formula  space group  method  result
Mg₃NbPd₁₂  #123  r2SCAN  ε2^inter(0.5 eV) 87; ε2^inter(0.75 eV) 66; ε2^inter(1 eV) 35; ε2^inter(1.25 eV) 30; ε2^inter(1.5 eV) 32; ε2^inter(2 eV) 24
La₃YMg₄  #123  r2SCAN  ε2^inter(0.5 eV) 51; ε2^inter(0.75 eV) 31; ε2^inter(1 eV) 34; ε2^inter(1.25 eV) 36; ε2^inter(1.5 eV) 27; ε2^inter(2 eV) 17
Ni₃AgSi₆  #166  r2SCAN  ε2^inter(0.5 eV) 18; ε2^inter(0.75 eV) 19; ε2^inter(1 eV) 16; ε2^inter(1.25 eV) 18; ε2^inter(1.5 eV) 20; ε2^inter(2 eV) 19
Zr₃Fe₂In₃  #189  r2SCAN  ε2^inter(0.5 eV) 63; ε2^inter(0.75 eV) 42; ε2^inter(1 eV) 29; ε2^inter(1.25 eV) 32; ε2^inter(1.5 eV) 28; ε2^inter(2 eV) 19
Sr2In3Sn3  Pmmm  r2SCAN  ε2^inter(3 eV) 6.1; ε2^inter(5 eV) 4.0
Ca₂RuAl₃  #166  r2SCAN  ε2^inter(3 eV) 9.8; ε2^inter(5 eV) 7.1
V₄Au₂CN  #164  r2SCAN  ε2^inter(3 eV) 15; ε2^inter(5 eV) 10
Ni₉RuGa₂  #123  r2SCAN  ε2^inter(0.5 eV) 54; ε2^inter(0.75 eV) 61; ε2^inter(1 eV) 55; ε2^inter(1.25 eV) 54; ε2^inter(1.5 eV) 45; ε2^inter(2 eV) 26
La₄Ni₂Au₅  #10  r2SCAN  ε2^inter(0.5 eV) 68; ε2^inter(0.75 eV) 42; ε2^inter(1 eV) 31; ε2^inter(1.25 eV) 26; ε2^inter(1.5 eV) 19; ε2^inter(2 eV) 14
TbRu2Si2  I4/mmm  r2SCAN  ε2^inter(3 eV) 10; ε2^inter(5 eV) 9.5
BaPd2H4  I41/a  r2SCAN  ε2^inter(0.5 eV) 40; ε2^inter(0.75 eV) 25; ε2^inter(1 eV) 15; ε2^inter(1.25 eV) 21; ε2^inter(1.5 eV) 12; ε2^inter(2 eV) 6.9
EuS  Pm-3m  r2SCAN  ε2^inter(0.5 eV) 13; ε2^inter(0.75 eV) 9.7; ε2^inter(1 eV) 7.5; ε2^inter(1.25 eV) 4.9; ε2^inter(1.5 eV) 1.9; ε2^inter(2 eV) 0.68
LaRh₄Cu  #187  r2SCAN  ε2^inter(3 eV) 15; ε2^inter(5 eV) 8.1
Mg₈IrCu₂  #12  r2SCAN  ε2^inter(0.5 eV) 101; ε2^inter(0.75 eV) 69; ε2^inter(1 eV) 44; ε2^inter(1.25 eV) 28; ε2^inter(1.5 eV) 20; ε2^inter(2 eV) 16
Hf₅In₃B  #193  r2SCAN  ε2^inter(0.5 eV) 54; ε2^inter(0.75 eV) 40; ε2^inter(1 eV) 28; ε2^inter(1.25 eV) 28; ε2^inter(1.5 eV) 25; ε2^inter(2 eV) 18
Ta₆Ru₅Rh  #12  r2SCAN  ε2^inter(3 eV) 25; ε2^inter(5 eV) 16